Computed values

BaS (F-43m) | GGA-PBEsol | cell volume: 335.7 Å³ | number of formula units Z: 4